Tb(HSeO3)(SeO3)·2H2O in P212121 | r²SCAN+rVV10 | NN H–O separation 0.97 angstrom | NN Se–O separation 1.68 angstrom | NN Tb–O separation 2.28 angstrom
KClF in I4/mmm | r2SCAN | minimum Cl–Cl interatomic distance 2.08 angstrom | NN Cl–F separation 2.41 angstrom | NN K–F separation 2.61 angstrom
Al5Rh3 in Cmmm | r2SCAN | NN Rh–Al separation 2.51 angstrom
La2AuO4 in Cmce | r2SCAN | NN Au–O separation 2.12 angstrom | NN La–O separation 2.38 angstrom